When a RhTe/4H-SiC(0001̄) Schottky contact is calculated with r2SCAN with HSE06 band edges (remark: this method failed its lab check), the electron barrier height is 1.71 eV and the hole barrier height is 1.43 eV.
When Ca3Pd4Ge2 in C2/m is calculated with r2SCAN meta-GGA, the volume is 20.8 Å3/atom.
When Na₂PtS₂ in Cmc2₁ is calculated with r2SCAN meta-GGA (remark: signs depend on the cell's orientation), the ionic Pockels tensor component r51^ion is -0.64 pm/V, the ionic Pockels tensor component r33^ion is 2.95 pm/V, the ionic Pockels tensor component r23^ion is -1.57 pm/V, the ionic Pockels tensor component r13^ion is 0.04 pm/V and the ionic Pockels tensor component r42^ion is -0.06 pm/V.
When antisite Sc on the Sb sublattice (Sc_{Sb}) in monoclinic Sr₂ScSbO₆ (in the growth limit that most favours this defect) is calculated with r2SCAN with HSE06 band edges (remark: further charges may be stable), the formation energy in the -1 charge state with the Fermi level at the valence band maximum is 3.57 eV and the formation energy in the -2 charge state with the Fermi level at the valence band maximum is 4.82 eV.
When AgInO₂(011̄2) (R3̄m) on top of SrTiO₃(110) (Pm3̄m) is calculated with r2SCAN+rVV10, the interface separation energy is 1.19 J/m², the shortest nearest-neighbor distance across the interface is 1.88 angstrom and the dipole potential step across the interface is -0.00666 eV.
We ran HSE06 hybrid DFT on Mo at an interstitial site (Moᵢ) in C-type Sc₂O₃ (remark: further charges may be stable) and found that its triple donor level (3+/2+) above E_v is 2.91 eV, its triple donor level (3+/2+) below E_c is 2.81 eV, its double donor level (2+/1+) above E_v is 3.04 eV, its double donor level (2+/1+) below E_c is 2.68 eV, its donor level (1+/0) above E_v is 4.32 eV and its donor level (1+/0) below E_c is 1.40 eV.
When ZrV₃Co₄Ge₄ in Pm (constrained to the V₃WCo₄Ge₄ lattice) is calculated with AM05, the density of states within about 0.4 eV of the Fermi energy is 0.841 states/eV per atom.
We ran the study of a defect (r2SCAN, along one configuration coordinate) on a B atom occupying a Si lattice site (B_{Si}) in SiO₂ in P6₂22 and found that its total Huang-Rhys (HR) factor of the defect centre is 33.6 and its acceptor emission bandwidth at RT is 1.043 eV.
When LaSc2Pd4Zn in R-3m is calculated with r2SCAN meta-GGA, the plasma frequency is 3.49 eV, the root-mean-square Fermi velocity is 3.79 ×10⁵ m/s, the resistivity–mean free path product (ρλ) is 17.0 ×10⁻¹⁶ Ω m², the lowest plasma frequency ω_p is 2.76 eV, the largest intraband plasma frequency is 3.80 eV and the product of resistivity and electron mean free path along the most favourable axis is 14.6 ×10⁻¹⁶ Ω m².
When the Al–vacancy pair (Vac_{Si}–Al_{Si}) in Si is calculated with HSE06 hybrid DFT (remark: at or just beyond a band edge in HSE06), the triple acceptor level (2-/3-) above E_v is 1.14 eV and the triple acceptor level (2-/3-) below E_c is 0.01 eV.
We ran r2SCAN meta-GGA on YCoB₂ in Pnma (T = 600 K) and found that its median phonon MFP for thermal transport is 40 nm, its median speed of heat-carrying phonons is 3.8 km/s and its median lifetime of heat-carrying phonons is 11 ps.
When AgRu(SO₄)₂ in C2/m is calculated with r2SCAN meta-GGA, the oxygen 2p occupation number per atom is 4.8 and the centroid of the occupied O 2p PDOS (E_VBM = 0) is -5.16 eV.